Computed values

compound & symmetry & method & result \\
\hline
MgTiW3N6 & P6322 & r2SCAN & unit cell volume 224.4 Å³; number of formula units Z 2; volume per atom 10.20 Å³ \\
Hf$_{3}$IrSi$_{4}$ & Pm & LDA & volume of the conventional unit cell 124.1 Å³; number of formula units Z 1 \\
BLiMgN$_{2}$ & I-4m2 & r²SCANh & unit cell volume (10 atoms) 125.3 Å³ \\
AlSeTe$_{3}$TlZn & P1 & HSE06 & volume of the conventional unit cell 219.4 Å³; number of formula units Z 1 \\
CaZr$_{63}$ & Im-3m & r2SCAN & conventional cell volume 2990 Å³; number of formula units Z 2 \\
GeNiPd & P4/nmm & SevenNet-l3i5 (machine-learned potential) & volume of the conventional unit cell 83.38 Å³; number of formula units Z 2 \\
In$_{2}$Sb$_{3}$ & R-3m & r²SCAN+rVV10 & cell volume V (hexagonal axes) 430.4 Å³; number of atoms in the cell 15 \\
VFe4Pt5 & P4/mmm & PBEsol & cell volume (Z = 1) 134.7 Å³ \\
Al$_{3}$GeW$_{2}$ & Amm2 & r2SCAN & cell volume V 181.3 Å³; number of atoms in the cell 12; volume per atom 15.11 Å³ \\
H$_{3}$NaO$_{6}$Se$_{2}$ & P2$_{1}$/c & r2SCAN & unit-cell volume 287.0 Å³; number of atoms in the cell 24 \\
As$_{4}$Ga$_{3}$In$_{3}$Sb$_{2}$ & P3m1 & PBEsol & unit cell volume 329.1 Å³; number of formula units Z 1 \\
Mo$_{2}$Nb$_{2}$Ti$_{3}$ & C2/m & PBEsol & unit-cell volume 227.1 Å³; number of atoms in the cell 14; volume per atom 16.22 Å³ \\
LaMgAl3O7 & Cmm2 & r2SCAN & volume of the conventional unit cell (48 atoms) 597.1 Å³; volume per atom 12.44 Å³ \\
V2W & I4/mmm & PET-OMat-S (machine-learned potential) & unit-cell volume (6 atoms) 85.79 Å³ \\
defect chalcopyrite CdGa2S4 & I-4 & LAK & unit cell volume 331.7 Å³; number of formula units Z 2 \\
CeHfO$_{8}$Si$_{2}$ & I-4m2 & r2SCAN & unit cell volume 280.6 Å³; number of formula units Z 2 \\